* Ti3O4F4 [C222, no. 21]: r2SCAN+U ΔH_f -3.35 eV per atom
* Cd2PdPtH8 [C2/m, no. 12]: PET-MAD-S 1.6 (machine-learned potential) ΔH_f 0.06 eV per atom
* anhydrite III (calcium sulphate) [P6_222, no. 180]: r2SCAN meta-GGA ΔH_f -2.38 eV per atom; vs observed: formation enthalpy = -1423.7 kJ/mol, or -2.4593 eV/atom (soluble α, 298.15 K)
* Zr3PtPd2Al3 [P-62m]: optB88-vdW ΔH_f -0.87 eV per atom
* BaRuZn3 [Imma, no. 74]: r2SCAN meta-GGA ΔH_f -0.19 eV per atom
* Sr2RhAl [R3m]: r2SCAN meta-GGA ΔH_f -0.47 eV per atom
* Mg4SnB2 [Cm]: r2SCAN meta-GGA ΔH_f -0.14 eV per atom
* Al2CoCu2 [I4/mmm, no. 139]: MS-PBEl (remark: doubtful: it includes the strain energy of another functional's geometry) ΔH_f -0.41 eV per atom
* KNa2AuO2 [Pnnm]: r2SCAN meta-GGA ΔH_f -1.21 eV per atom
* TiMnCoGe [F-43m]: HSE06 hybrid DFT ΔH_f -0.09 eV per atom
* CuSi2BS6 [I-42d, no. 122]: r2SCAN+rVV10 ΔH_f -0.62 eV per atom
* Rb2CaMgBr6 [Fm-3m]: r2SCAN+rVV10 ΔH_f -2.01 eV per atom
* Sr2Ni5Sn4 [C2/m, no. 12]: r2SCAN meta-GGA ΔH_f -0.34 eV per atom
* Zn6HgS6Se [R3m]: HSE06 hybrid DFT ΔH_f -0.84 eV per atom
* Nb6MnRh [Pm-3, no. 200]: r2SCAN meta-GGA ΔH_f -0.17 eV per atom
* SrMg5Te2Se4 [C2, no. 5]: r2SCAN meta-GGA ΔH_f -1.39 eV per atom
* CsVAsPS7 [P1, no. 1]: PET-OMat-S (machine-learned potential) ΔH_f -0.53 eV per atom
* A15 Nb3Pt [Pm-3n, no. 223]: r2SCAN meta-GGA ΔH_f -0.47 eV per atom
* Mg3Rh4B2 [P2/m]: r2SCAN meta-GGA ΔH_f -0.56 eV per atom
* C12H11Cl2MnN5O [Cc, no. 9]: r2SCAN+rVV10 ΔH_f -0.19 eV per atom
* YScCo2Ga [Imm2, no. 44]: r2SCAN meta-GGA ΔH_f -0.33 eV per atom
* Cd2TeSe [P3m1, no. 156]: r2SCAN+rVV10 ΔH_f -0.60 eV per atom
* Rb3Ag2HgF9 [P-3m1, no. 164]: r2SCAN meta-GGA ΔH_f -2.09 eV per atom
* As2Te3 (arsenic tritelluride) [R-3c, no. 167]: DFT-LDA (remark: doubtful: it includes the strain energy of another functional's geometry) ΔH_f 0.14 eV per atom; vs observed: As2Te3 (C2/m): formation enthalpy = -38 kJ/mol